DFT results

With r2SCAN meta-GGA, we obtain for Ba3SrO8 (Fmmm) (remark: doubtful: the cell and its end members may not have kept one structure) an energy of mixing ΔE_mix (reference states: SrO2 and BaO2, both in space group Immm) of 9.853 meV per atom.
With r2SCAN meta-GGA, we obtain for BaSr2(PO4)2 (R-3m) a wavenumber of the most intense infrared band of 1002 cm⁻¹, an integrated IR intensity (strongest peak) of 3465 km/mol, a combined IR intensity of all vibrational modes of 7959 km/mol and a frequency of the highest polar LO mode of 1108 cm⁻¹.
With r2SCAN meta-GGA, we obtain for the HfO2/crystalline ZrC interface, with 7 interfacial O atoms per nm² (remark: a learned potential made the glass; this method failed its lab check) a metal gate effective work function of 3.720 eV.
Calculations on rhombohedral La1 O12 Sc3 Sn2 Sr2 (R3) with DFT (PBEsol) yield a hole eff. mass (directional harmonic avg.) of 1.932 m₀ and an energy of mixing ΔE_mix (reference states: SrLa2SnO6 and SrSc2SnO6, both in space group R3) of -25.45 meV per atom.
With r2SCAN meta-GGA, we obtain for orthorhombic Nb1 O7 Pr3 (Cmcm) a G-modulus of 76.3 GPa, a modulus of elasticity of 193 GPa, a Poisson's ratio of 0.26, a density of 6.47 g cm⁻³, a bulk modulus B of 130 GPa and an elastic anisotropy (universal index) of 0.34.
Calculations on CoGe2 (Fm-3m) (spin-orbit: if heavy) with r2SCAN with the coupling to phonons yield a Sommerfeld coefficient γ (r2SCAN, SOC-corrected where applicable) of 4.64 mJ/(mol K²).
With r2SCAN meta-GGA, we obtain for trigonal KNaTeO3·3H2O (P31c) (remark: signs depend on the cell's orientation) an electronic contribution to the Pockels coefficient r13 of 0.09 pm/V, an electronic contribution to the Pockels coefficient r33 of 0.46 pm/V, an electronic contribution to the Pockels coefficient r51 of 0.09 pm/V and an electronic contribution to the Pockels coefficient r11 of -0.03 pm/V.
With r2SCAN + SOC, we obtain for electron carriers in rhombohedral O3 Sn2 (R-3) a maximum S²σ/τ at 300 K of 36 ×10¹⁰ W/(m K² s), a maximum S²σ/τ at 600 K of 67 ×10¹⁰ W/(m K² s) and a maximum S²σ/τ at 900 K of 83 ×10¹⁰ W/(m K² s).
With SevenNet-0 (machine-learned potential), we obtain for monoclinic Ag1 Au1 Ni8 (P2/m) a bulk elastic modulus of 150 GPa.
With r2SCAN meta-GGA, we obtain for tetragonal In3 Pt1 Sr1 (I4mm) an electronic density of states N(EF) with SO coupling of 0.42 per eV per atom.
Calculations on triclinic C12H10O4 (P-1) with r2SCAN+rVV10 yield a splitting of the top two valence bands of 0.20 eV.
Calculations on an Al–vacancy defect pair (Al_{Sn}–v_{O}) in rutile SnO2 with HSE06 hybrid DFT yield a (+2/+1) charge transition level above the VBM of 0.07 eV and a (+2/+1) charge transition level below the CBM of 2.77 eV.
With HSE12, we obtain for orthorhombic Nb2 Ru5 Ta2 (Immm) a computed band gap of 0.00 eV.
Calculations on rhombohedral Al2 Br8 Cs1 Na1 (R-3) with r2SCAN+rVV10 yield a ⟨V_Bader⟩(Cs) of 38.8 Å³, a ⟨V_Bader⟩(Na) of 9.8 Å³, a ⟨V_Bader⟩(Al) of 5.3 Å³ and a ⟨V_Bader⟩(Br) of 40.9 Å³.
With r2SCAN meta-GGA, we obtain for monoclinic Al1 O6 Pa1 Sr2 (P21/c) a ⟨V_Bader⟩(Sr) of 16.2 Å³, a ⟨V_Bader⟩(Al) of 3.3 Å³, a ⟨V_Bader⟩(Pa) of 14.9 Å³ and a ⟨V_Bader⟩(O) of 13.7 Å³.
With r2SCAN meta-GGA, we obtain for orthorhombic Ba4 O10 Sn3 (Cmce) a C44 of 50.8 GPa, a C55 of 33.0 GPa and a C66 of 28.9 GPa.
With DFT (PBEsol), we obtain for tetragonal In2 Ir1 (P4/mmm) a softest optical mode frequency at q = 0 (negative if unstable) of 88.76 cm⁻¹, a ρph(300 K) in the ab plane of 11.03 μΩ·cm, a ρc (phonon-limited, 300 K) of 8.574 μΩ·cm, a total EPC strength λ of 0.226 and an electronic mean free path at T = 300 K of 16.41 nm.
Calculations on the Fd-3m Si(100)/P4/nmm Ba2OTe(001) heterojunction with r2SCAN+rVV10 with HSE06 band edges yield a band offset VBM(Si) − VBM(Ba2OTe) of 1.21 eV and a band offset CBM(Si) − CBM(Ba2OTe) of -0.0943 eV.
Calculations on P63/mmc Ti3AlC2(0001) grown on P4/nmm SrTiN2(001) with r2SCAN+rVV10 yield a minimum atom–atom distance between film and substrate of 2.10 Å and a dipole potential step across the interface of 3.60 eV.
With DFT-LDA, we obtain for an atomically thin sheet of tetragonal Ge1 Ni5 S2 (I4/mmm) (1 layer) a cleavage energy of 0.48 J/m^2.
With DFT (PBEsol), we obtain for orthorhombic O2 Pb1 (Pnma) (-0.75% biaxial strain in the (010) plane) (remark: doubtful: the average over energy may be far from the value at the Fermi level itself, and can even change the other way) a near-Fermi-level density of states (DOS, window half-width ≈ 0.4 eV) of 0.562 states/eV per atom.
With r2SCAN+rVV10, we obtain for monoclinic Mg1 Se3 Zr1 (P21/m) a bulk elastic modulus of 49 GPa.
With HSE06 + SOC, we obtain for holes in Ruddlesden–Popper Ba3Hf2S7 (I4/mmm) a Seebeck coefficient at 900 K and a carrier concentration of 1e+18 cm⁻³ of 769 μV/K, a Seebeck coefficient at 900 K and a carrier concentration of 1e+19 cm⁻³ of 573 μV/K, a Seebeck coefficient at 900 K and a carrier concentration of 1e+20 cm⁻³ of 378 μV/K and a Seebeck coefficient at 900 K and a carrier concentration of 1e+21 cm⁻³ of 198 μV/K.
With r2SCAN meta-GGA, we obtain for orthorhombic Hf4 Ir1 (Ibam) a near-Fermi-level density of states (DOS, window half-width ≈ 0.2 eV) of 0.991 states/eV per atom.